First-principles data

r2SCAN+rVV10 predicts that BaYAgTe2Se [Cmcm] has a phonon contribution to the Helmholtz free energy (T = 50 K) of 18 meV per atom, a phonon contribution to the Helmholtz free energy (T = 100 K) of 11 meV per atom, a phonon contribution to the Helmholtz free energy (T = 200 K) of -18 meV per atom, a phonon contribution to the Helmholtz free energy (T = 298 K) of -59 meV per atom, a phonon contribution to the Helmholtz free energy (T = 600 K) of -229 meV per atom and a phonon contribution to the Helmholtz free energy (T = 1000 K) of -514 meV per atom. PBE0 gives Y_Hf-Ga_Hf in hafnium zirconium oxide HfZrO₄ [Pc, no. 7] (modeled as an ordered alloy) a pair binding energy ((Ga_Hf-Y_Hf) (q = -1) from Ga_Hf (q = 0) + Y_Hf (q = -1), positive = bound) of 0.17 eV and a pair binding energy ((Ga_Hf-Y_Hf) (q = -2) from Ga_Hf (q = -1) + Y_Hf (q = -1), positive = bound) of -0.06 eV. r2SCAN+rVV10 and r2SCAN gives SeO₂ [P2₁2₁2₁, no. 19] an elastic tensor component C11 of 88.9 GPa, an elastic tensor component C12 of 0.1 GPa, an elastic tensor component C13 of 3.3 GPa, an elastic tensor component C22 of 33.6 GPa, an elastic tensor component C23 of 22.1 GPa and an elastic tensor component C33 of 69.7 GPa. r2SCAN+U+rVV10 predicts that the cesium strontium vanadium chloride Cs₂SrVCl₆ [Fm3̄m, no. 225] has a calculated energy gap of 3.25 eV. LDA predicts that ZrSPo [Pnma, no. 62] has a cell volume per atom of 26.2 Å³/atom. r2SCAN+rVV10 gives CrPS₄ [P1̄, no. 2] (at a temperature of 300 K) a lattice thermal conductivity along the a axis of 19 W m-1 K-1, a phonon thermal conductivity along b of 1.4 W m-1 K-1 and a LTC along the c-axis of 1.9 W m-1 K-1. r2SCAN+rVV10 with HSE06 band edges predicts that R-3c Al2O3(0001) on R3m MoS2(0001) has a VBM of Al₂O₃ relative to MoS₂ of -1.64 eV and a CBM of Al₂O₃ relative to MoS₂ of 5.14 eV. HSE06 predicts that the cesium barium osmium oxide Cs₂BaOs₃O₁₂ [R3̄m, no. 166] has a calculated energy gap of 0.00 eV. r2SCAN gives intermetallic Mn₆NiRh [P4/mmm, no. 123] a net spin moment of 0.88 μB/atom. r2SCAN gives intermetallic Ba₂Ag₃InGa₄ [P4̄m2, no. 115] a shear modulus of 24.7 GPa, an elastic modulus (E) of 64.3 GPa, a lateral contraction ratio ν of 0.30, a ρ of 6.87 g/cm^3, a bulk modulus of 54.1 GPa and a Ranganathan–Ostoja-Starzewski anisotropy index of 0.69. r2SCAN gives intermetallic BaScSn [P4/nmm, no. 129] a calculated band gap with SOC of 0.00 eV. r2SCAN predicts that intermetallic La₂ZrFe₉ [R3̄m, no. 166] has a density of states at the Fermi energy of 0.79 per eV per atom.